DFT results

HfZr4Cu [P4/mmm, #123] by HSE06 → atomic volume 21 Å³/atom
ScHfGe [P4/nmm] by r2SCAN → perceptual lightness L* 77, CIELAB a* (+ red, − green) -2, yellowness (b*) -1, C* 2
Nb3Ni3Rh2 [Pmmm, #47] by r2SCAN → ε2^inter(0.5 eV) 53, ε2^inter(0.75 eV) 52, ε2^inter(1 eV) 52, ε2^inter(1.25 eV) 61, ε2^inter(1.5 eV) 51, ε2^inter(2 eV) 36
MgZnMoO4 [Imma] by r2SCAN+U → volumetric mass density 5.31 g cm⁻³
Pb3SnTe4 [Cmmm, #65] by HSE06 → theoretical widest band gap in the vicinity of the Fermi level 0.733 eV, theoretical occupied-unoccupied gap 0.733 eV
β-tellurium(VI) oxide by AFQMC on cohesion (with the RPA's size correction) → cohesive energy from auxiliary-field quantum Monte Carlo 3.55 eV atom⁻¹, fraction of the cohesive energy due to electron correlation 70 %
Rh2AuSn4 [R-3m, #166] by r2SCAN → optical dielectric constant (real part, 633 nm) -0.70, imaginary part of the dielectric function at 633 nm 16
TaIrSe4 [Pmn21, #31] by r2SCAN + spin-orbit coupling → SOC-induced valence-band spin splitting 7 meV, valence-band spin-splitting constant 0.16 eV Å, conduction-band spin splitting Δc 17 meV, conduction-band spin-splitting coefficient α 0.24 eV Å
Ta6Nb5Sb [Immm, #71] by r2SCAN → maximum ρλ over the transport axes 14.3 ×10⁻¹⁶ Ω m²
Fe2CoRh [P4/mmm] by r2SCAN → heat of formation -0.2 eV atom⁻¹
RbLuHgS3 [Cmcm, #63] by r2SCAN+rVV10 → E_hull 46 meV/atom, E_coh per atom 4.02 eV atom⁻¹, volumetric mass density 5.96 g cm⁻³, E_form (SOC) -1.461 eV atom⁻¹
Fm-3m Ag(100) on P21/c CaTiSiO5(100) by r2SCAN+rVV10 → shortest film–substrate distance 2.32 Å, interfacial dipole 0.392 eV
Nb2Zn3Al3 [Pmmm, #47] by r2SCAN → atomic volume 15 Å³/atom
ZnMnGa4S8 [P-4] by r2SCAN → elastic modulus c16 1.7 GPa
Mg2PdAl6 [P-3m1, #164] by r2SCAN → perceptual lightness L* 87, CIELAB a* (+ red, − green) 3, yellowness (b*) -2, C* 4
Dy6Mn23 [Fm-3m, #225] by PBEsol+DMFT at 600 K with a fixed double counting (remark: 4f levels left out; 4f moments left out) → magnetic-ion character at the poorer band edge in DMFT, set to 0 if gapless or if a wide band determines the gap 0.00 %, average long-lived magnetic moment of the Mn atoms from DMFT 3.16 Bohr magnetons